TaCo4Au (F-43m) was studied in HSE06 (remark: doubtful; without LO-TO splitting), where its ω_max(Γ) equals 276 1/cm.

Electrons in the conduction band of SrZrN2 (R-3m) was studied in HSE06 + spin-orbit coupling, where its peak thermoelectric power factor per relaxation time at room temperature equals 9.8 ×10¹⁰ W/(m K² s), its peak thermoelectric power factor per relaxation time at 600 K equals 27 ×10¹⁰ W/(m K² s) and its peak thermoelectric power factor per relaxation time at 900 K equals 48 ×10¹⁰ W/(m K² s).

Within r²SCAN+rVV10, RbCaPS4 (P2_1/m) is found to have a density of states effective mass for electrons of 0.87 mₑ, a conduction-band effective DOS at room temperature of 2e+19 per cm³, an energy separation between the two lowest conduction bands of 0.21 eV, a m_h of 1.6 mₑ, a DOS effective mass m*_DOS (holes) of 4.0 mₑ and an effective density of states in the valence band at room temperature of 2e+20 per cm³.

Within AM05, Cs4Se2TeS3 (P1) (P1 order with 75% unlike pairs) (remark: doubtful: a label or description may not fit the structure that was computed) is found to have a theoretical band gap of 0.90 eV.